Formula; Space group; Method; Remark; Magnetic moment [μB per formula unit]
hexagonal Hg7Cd4; P-6m2; r²SCAN; -; 0.00
cubic La2CoRuAl6; Fm-3m; r²SCAN; -; 0.35
W2Mn5SiB2; P4/mbm; r²SCAN; -; 0.00
tetragonal ZrMn2Zn3; P4/mmm; GGA-PBEsol; not the ground state; 5.99
hexagonal LuPdP; P-62m; r²SCAN; -; 0.00
triclinic CsW4S8; P-1; r²SCAN; -; 0.00
tetragonal LuMnRuGe2; I-4m2; GGA-PBEsol; another spin order may be lower; 2.70
hexagonal CsCr2OsO6; P6_3/mcm; r2SCAN+U; the magnetic order is undecided; 0.00
tetragonal Sc4HfTiIn6; I4/mmm; PBEsol+SOC; -; 0.16
monoclinic MnCoB8; P2/m; r²SCAN; -; 1.79
hexagonal CsC2N3; P6_3/m; r²SCAN; -; 0.00
tetragonal VRuCoAl; P4mm; LDA; -; 0.00
hexagonal NbNiSn; P6_3/mmc; r²SCAN; -; 0.00
tetragonal CaAu4Zn2; I4/mmm; r²SCAN; -; 0.00
GdFe4P12; Im-3; r²SCAN; -; 6.3
tetragonal Gd3InO; P-4m2; GGA-PBEsol; -; 0.00
monoclinic Ni5Pd3Ag2; C2; BLYP; another spin order may be lower; 3.58
RbAuCO3; Pmma; HSE06+D3; -; 0.00
Cu2HgSnTe3S; Cm; r2SCAN+rVV10; -; 0.00
HfFeSb; P-62m; r²SCAN; -; 0.00
orthorhombic Cs2AuH2; Cmce; r2SCAN+rVV10; -; 0.00
Y4TiN5; I4/mmm; r²SCAN; -; 0.00
trigonal Al4GeSiAs4; P3m1; HSE; -; 0.00
trigonal V2MoS5Te; P3m1; HISS; another spin order may be lower; 2.16